Simulation summary

1. Bi deposited on 4H-SiC (0001): r²SCAN with HSE06 band edges (remark: this method failed its lab check) electron barrier 1.22 eV, hole barrier 1.91 eV
2. Im-3m Nb(110) on P21/m V2O5(001): r²SCAN+rVV10 with HSE06 band edges (remark: this method failed a lab check: a barrier's change between two metals on one substrate) electron barrier 0.233 eV, hole barrier 2.60 eV
3. TaMoN on InP(001): r²SCAN with HSE06 band edges (remark: this method failed its lab check) electron barrier 0.22 eV, hole barrier 1.12 eV
4. R-3m Bi (01-12) on top of P2_13 RuSi (100): r²SCAN+rVV10 with HSE06 band edges (remark: this method failed a lab check: a barrier's change between two metals on one substrate) electron barrier 0.416 eV, hole barrier 0.280 eV
5. P-6m2 WC (10-10) on top of Pbam PbZrO3 (001): r²SCAN+rVV10 with HSE06 band edges (remark: this method failed a lab check: a barrier's change between two metals on one substrate) electron barrier 1.51 eV, hole barrier 2.03 eV
6. P4/mmm TiAl (101) on top of F-43m ZnSe (110), fit 2: r²SCAN+rVV10 with HSE06 band edges (remark: this method failed a lab check: a barrier's change between two metals on one substrate) electron barrier 0.363 eV, hole barrier 1.98 eV
7. P6_3/mmc Ru2B3 (10-12) on top of P-3m1 TiS2 (0001): r²SCAN+rVV10 with HSE06 band edges (remark: this method failed a lab check: a barrier's change between two metals on one substrate) electron barrier 0.25 eV, hole barrier 0.37 eV
8. Pm-3m ScPt3(100) on C2/m In2Si2O7(110): r²SCAN+rVV10 with HSE06 band edges (remark: this method failed a lab check: a barrier's change between two metals on one substrate) electron barrier 0.57 eV, hole barrier 4.21 eV
9. Nb deposited on AlGaAs2 (001): r²SCAN with HSE06 band edges (remark: this method failed a lab check: a barrier's change between two contacts on one III–V crystal; this method failed a lab check: a barrier's change between two nitrides or other such compounds on Si or Ge) electron barrier 0.894 eV, hole barrier 0.845 eV
10. PtSn2 deposited on O-terminated diamond (110): r²SCAN with HSE06 band edges (remark: this method failed its lab check) electron barrier 4.03 eV, hole barrier 1.27 eV
11. amorphous La0.9Si0.1O1.13N0.28 on GaN: r²SCAN with hybrid band edges (remark: a learned potential made the glass; this method failed a lab check: barrier for electrons) electron barrier 1.117 eV
12. ErH2 on 4H-SiC(0001): r²SCAN with HSE06 band edges (remark: this method failed its lab check; 4f levels left out) electron barrier 0.93 eV, hole barrier 2.20 eV
13. Sb deposited on Ga2AsP (110): r²SCAN with HSE06 band edges (remark: this method failed a lab check: a barrier's change between two contacts on one III–V crystal; this method failed a lab check: a barrier's change between two nitrides or other such compounds on Si or Ge) electron barrier 1.02 eV, hole barrier 0.79 eV
14. Fm-3m HfN(100) on P63/mmc BN(0001): r²SCAN+rVV10 with HSE06 band edges (remark: this method failed a lab check: a barrier's change between two metals on one substrate) electron barrier 0.735 eV, hole barrier 4.78 eV
15. P4_2/mnm IrO2 (100) on top of Pnma CaSnO3 (100): r²SCAN+rVV10 with HSE06 band edges (remark: this method failed a lab check: a barrier's change between two metals on one substrate) electron barrier 0.70 eV, hole barrier 3.50 eV
16. Fd-3m PrMg2 (110) on top of I-42d SiO2 (100): r²SCAN+rVV10 with HSE06 band edges (remark: this method failed a lab check: a barrier's change between two metals on one substrate; 4f levels left out) electron barrier 2.55 eV, hole barrier 5.27 eV
17. interface between amorphous Mg0.6Ga0.4O1.2 and GaSb: r²SCAN with hybrid band edges (remark: a learned potential made the glass; this method failed its lab check) electron barrier 0.905 eV, hole barrier 3.893 eV
18. P6/mmm NbAu2 (10-10) on top of P4/ncc Sr3SiO5 (101): r²SCAN+rVV10 with HSE06 band edges (remark: this method failed a lab check: a barrier's change between two metals on one substrate) electron barrier 1.60 eV, hole barrier 4.01 eV
19. Pnma Cr3C2 (001) on top of Pbcn CaNb2O6 (100): r²SCAN+rVV10 with HSE06 band edges (remark: this method failed a lab check: a barrier's change between two metals on one substrate) electron barrier 1.01 eV, hole barrier 4.27 eV
20. MoIr3 deposited on ZnO (000-1): r²SCAN with HSE06 band edges (remark: this method failed its lab check) electron barrier -0.48 eV, hole barrier 2.98 eV
21. Re (0001) deposited on CaMoO4 (001): r²SCAN+rVV10 with HSE06 band edges (remark: the interface didn't stay intact) electron barrier 0.61 eV
22. RuB2 on O-terminated diamond(001): r²SCAN with HSE06 band edges (remark: this method failed its lab check) electron barrier 2.31 eV, hole barrier 2.98 eV
23. P4/mmm Ba2Nb5O9 (001) on top of Fm-3m LiCl (100): r²SCAN+rVV10 with HSE06 band edges (remark: this method failed a lab check: a barrier's change between two metals on one substrate) electron barrier 3.25 eV, hole barrier 4.64 eV
24. Lu5Si3 deposited on SiGe (001): r²SCAN with HSE06 band edges electron barrier 0.217 eV, hole barrier 0.817 eV